Q: What does DFT-r2SCAN give for triclinic Ba3 Br4 Cl2 [P1]?
A: The bulk modulus is 31 GPa.

Task: estimate the DFT-r2SCAN result for cubic Nb6 Sn1 Ta1 [Pm-3].
Answer: bulk modulus 178 GPa

Q: What does DFT-PBEsol give for rhombohedral Mo2 Ta2 W3 [R-3m]?
A: The bulk modulus is 280 GPa.

Task: estimate the PET-OMat-S (machine-learned potential) result for tetragonal Ag2 Al4 Mo1 Nb1 [P-4m2].
Answer: bulk modulus 125 GPa

Task: estimate the DFT-r2SCAN result for CaNbIr [P4/nmm].
Answer: bulk modulus 88 GPa

Q: What does DFT-PBEsol give for tetragonal B1 In2 P1 Sb2 [I-4m2]?
A: The bulk modulus is 63 GPa.

Q: What does DFT-r2SCAN give for monoclinic As1 Sc6 Se3 Si2 [C2/m]?
A: The bulk modulus is 83 GPa.

Task: estimate the r²SCAN+rVV10 result for tetragonal Hf1 P2 S8 [P-4n2].
Answer: bulk modulus 18 GPa

Task: estimate the DFT-r2SCAN result for cubic Ga1 Y3 [Pm-3m].
Answer: bulk modulus 49 GPa

Q: What does DFT-HSE06 give for L12 FeNi3?
A: The bulk modulus is 180 GPa.

Task: estimate the rVV10 result for MnVSn2Se8 [P-1] (remark: not the ground state; doubtful: it relaxed to a cell whose proportions differ from the given one's by over 8%).
Answer: bulk modulus 41 GPa

In the lab, Fe5 O12 Y3 (Ia-3d) shows a bulk modulus of 163.97 GPa (garnet, cubic, 293 K, adiabatic, from single-crystal elastic constants, ultrasonic pulse).
Q: What does r²SCAN+U give for cubic Fe5 O12 Y3 [Ia-3d]?
A: The bulk modulus is 165 GPa.

Q: What does DFT-r2SCAN give for orthorhombic ordered BaGe0.5Si0.5 [Amm2]?
A: The bulk modulus is 34 GPa.

Q: What does r²SCAN+rVV10 give for tetragonal As3 Hf2 [P4/nmm]?
A: The bulk modulus is 91 GPa.

Task: estimate the DFT-r2SCAN result for tetragonal Ga1 Ru5 Sc2 Si2 [P4/mbm].
Answer: bulk modulus 199 GPa

Task: estimate the r²SCAN+U result for tetragonal Ca4 F10 Mn1 [I4/m].
Answer: bulk modulus 94 GPa